cobalt disilicide [Pnnm]
functional: PET-OMat-S (machine-learned potential)
unit cell volume: 79.30 Å³
number of formula units Z: 2

LaRh2NiB [P4/mmm]
functional: r2SCAN meta-GGA
unit cell volume: 74.13 Å³
number of atoms in the cell: 5

Zr5Sn3 [P6_3/mcm]
functional: vdW-DF2
unit cell volume: 389.3 Å³
number of atoms in the cell: 16
volume per atom: 24.33 Å³

NaBiSSe [R3m]
functional: r2SCAN meta-GGA
unit cell volume (hexagonal axes, Z = 3): 304.5 Å³

TaPd2Se4 [C2/m]
functional: r2SCAN+rVV10
unit cell volume (28 atoms): 591.6 Å³

Cd3ZnS4 [Cm]
functional: Stillinger-Weber (force field)
unit cell volume: 376.1 Å³
number of formula units Z: 2

RbNb4O6 [P4/mmm]
functional: r2SCAN meta-GGA
unit cell volume (Z = 1): 143.9 Å³

P3N3F6 [Pnma]
functional: r2SCAN+rVV10
unit cell volume: 663.4 Å³
number of formula units Z: 4
volume per atom: 13.82 Å³

Rb3KIn4Bi4H4 [R3m]
functional: r2SCAN meta-GGA
unit cell volume (hexagonal axes): 1535 Å³
number of formula units Z: 3

LaCuNb2O7Cl [P4/mmm]
functional: r2SCAN meta-GGA
unit cell volume (Z = 1): 175.7 Å³
volume per atom: 14.64 Å³

Mo3Cu [Pm-3n]
functional: r2SCAN+rVV10
unit cell volume (8 atoms): 116.4 Å³
volume per atom: 14.55 Å³

NbMn [Pm-3m]
functional: vdW-DF
unit cell volume: 29.75 Å³
number of formula units Z: 1
volume per atom: 14.88 Å³

TlNbO3 [Amm2]
functional: r2SCAN meta-GGA
unit cell volume (Z = 2): 140.0 Å³
volume per atom: 14.00 Å³

Rb3CeHo3Se8 [R-3m]
functional: r2SCAN+rVV10
unit cell volume (hexagonal axes): 1427 Å³
number of formula units Z: 3
volume per atom: 31.72 Å³

GaInAlN3 [C2/m]
functional: PET-OMAD-S (machine-learned potential)
unit cell volume (24 atoms): 242.2 Å³

cesium niobate [P4mm]
functional: r2SCAN meta-GGA
unit cell volume: 90.37 Å³
number of formula units Z: 1

Ho3Ni6Ga2 [Im-3m]
functional: r2SCAN meta-GGA
unit cell volume: 679.4 Å³
number of formula units Z: 4
volume per atom: 15.44 Å³

iron mononitride [F-43m]
functional: r2SCAN+rVV10
unit cell volume: 86.80 Å³
number of formula units Z: 4

SrTh2SiBi2 [P-3m1]
functional: r2SCAN+rVV10
unit cell volume (6 atoms): 198.5 Å³

fluorite-type Al2Cu [Fm-3m]
functional: DFT-LDA
unit cell volume (Z = 4): 182.8 Å³

trigonal tellurium
functional: PBE+D3(BJ)
unit cell volume: 98.04 Å³
number of atoms in the cell: 3

VNbCN [P3m1]
functional: r2SCAN meta-GGA
unit cell volume (4 atoms): 39.37 Å³

TiCr2Pd9 [P4/mmm]
functional: HSE06 hybrid DFT
unit cell volume: 179.5 Å³
number of atoms in the cell: 12
volume per atom: 14.96 Å³

SrCaHfZrO6 [F-43m]
functional: MACE-MPA-0 (machine-learned potential)
unit cell volume: 571.7 Å³
number of formula units Z: 4